Formula; Space group; Theory; Result
EuScO3; #62; r2SCAN meta-GGA; "me* (DOS) 14 m0; effective density of states for electrons at T = 300 K 1.3e+21 per cm³; energy offset of the next same-spin conduction band 0.00 eV; opposite-spin CB edge relative to the overall CB minimum 3.88 eV; effective hole mass 4.2 m0; hole density-of-states effective mass 4.3 m0"
Ra3Rh2H12; #164; r2SCAN meta-GGA; "me* (DOS) 2.6 m0; effective density of states for electrons at T = 300 K 1.1e+20 per cm³; energy separation to the next conduction band 0.84 eV; effective hole mass 8.6 m0; hole density-of-states effective mass 14 m0; effective density of states in the valence band at 300 K 1.3e+21 per cm³"
SiO2; #21; r2SCAN meta-GGA; "me* (DOS) 0.62 m0; effective density of states for electrons at T = 300 K 1.2e+19 per cm³; energy separation to the next conduction band 0.66 eV; effective hole mass 49 m0; hole density-of-states effective mass 17 m0; effective density of states in the valence band at 300 K 1.7e+21 per cm³"
Na2CuF4; #14; r2SCAN meta-GGA; "me* (DOS) 31 m0; effective density of states for electrons at T = 300 K 4.3e+21 per cm³; energy offset of the next same-spin conduction band 0.00 eV; hole density-of-states effective mass 32 m0; effective density of states in the valence band at 300 K 4.6e+21 per cm³; valence-band separation Ev1 − Ev2 within the VBM spin channel 0.00 eV"
C15H11N3O6; #2; r2SCAN+rVV10; "me* (DOS) 12 m0; effective density of states for electrons at T = 300 K 1.1e+21 per cm³; energy separation to the next conduction band 0.04 eV; effective hole mass 21 m0; hole density-of-states effective mass 11 m0; effective density of states in the valence band at 300 K 9.3e+20 per cm³"
C7H6BNO3; #14; r2SCAN+rVV10; "me* (DOS) 8.9 m0; effective density of states for electrons at T = 300 K 6.7e+20 per cm³; energy separation to the next conduction band 0.00 eV; effective hole mass 25 m0; hole density-of-states effective mass 19 m0; effective density of states in the valence band at 300 K 2.1e+21 per cm³"
C5H13NO; #19; r2SCAN+rVV10; "me* (DOS) 4.9 m0; effective density of states for electrons at T = 300 K 2.7e+20 per cm³; energy separation to the next conduction band 0.00 eV; effective hole mass 19 m0; hole density-of-states effective mass 19 m0; effective density of states in the valence band at 300 K 2.1e+21 per cm³"
RaGd2CoO5; #71; r2SCAN+U; "me* (DOS) 0.84 m0; effective density of states for electrons at T = 300 K 1.9e+19 per cm³; energy offset of the next same-spin conduction band 0.35 eV; effective hole mass 5.7 m0; hole density-of-states effective mass 8.7 m0; effective density of states in the valence band at 300 K 6.4e+20 per cm³"
ZnAl4S7; #31; r2SCAN+rVV10; "me* (DOS) 0.94 m0; effective density of states for electrons at T = 300 K 2.3e+19 per cm³; energy separation to the next conduction band 0.20 eV; effective hole mass 2.3 m0; hole density-of-states effective mass 3.9 m0; effective density of states in the valence band at 300 K 1.9e+20 per cm³"
KVCl3; P63/mmc; r2SCAN+U+rVV10; "me* (DOS) 11 m0; effective density of states for electrons at T = 300 K 8.9e+20 per cm³; energy offset of the next same-spin conduction band 0.00 eV; effective hole mass 8.6 m0; hole density-of-states effective mass 12 m0; effective density of states in the valence band at 300 K 1e+21 per cm³"
RbLiY2Se4; #63; r2SCAN+rVV10; "me* (DOS) 0.71 m0; effective density of states for electrons at T = 300 K 1.5e+19 per cm³; energy separation to the next conduction band 0.00 eV; effective hole mass 1.1 m0; hole density-of-states effective mass 1.8 m0; effective density of states in the valence band at 300 K 5.9e+19 per cm³"
ErVF6; #225; r2SCAN+U; "me* (DOS) 2.9 m0; effective density of states for electrons at T = 300 K 1.3e+20 per cm³; energy offset of the next same-spin conduction band 2.11 eV; opposite-spin CB edge relative to the overall CB minimum 1.23 eV; effective hole mass 16 m0; hole density-of-states effective mass 15 m0"
Ag3AsS4; Pmn21; r2SCAN meta-GGA; "me* (DOS) 0.18 m0; effective density of states for electrons at T = 300 K 2e+18 per cm³; energy separation to the next conduction band 0.67 eV; effective hole mass 1.1 m0; hole density-of-states effective mass 2.0 m0; effective density of states in the valence band at 300 K 7e+19 per cm³"
Rb2Sb4S7; #14; r2SCAN+rVV10; "me* (DOS) 0.45 m0; effective density of states for electrons at T = 300 K 7.6e+18 per cm³; energy separation to the next conduction band 0.62 eV; effective hole mass 1.3 m0; hole density-of-states effective mass 2.1 m0; effective density of states in the valence band at 300 K 7.6e+19 per cm³"
KYCdBr6; #163; r2SCAN+rVV10; "me* (DOS) 1.2 m0; effective density of states for electrons at T = 300 K 3.4e+19 per cm³; energy separation to the next conduction band 0.00 eV; effective hole mass 5.7 m0; hole density-of-states effective mass 12 m0; effective density of states in the valence band at 300 K 1.1e+21 per cm³"
K2CdHfS4; #10; r2SCAN meta-GGA; "me* (DOS) 1.6 m0; effective density of states for electrons at T = 300 K 5e+19 per cm³; energy separation to the next conduction band 0.95 eV; effective hole mass 0.71 m0; hole density-of-states effective mass 1.1 m0; effective density of states in the valence band at 300 K 3e+19 per cm³"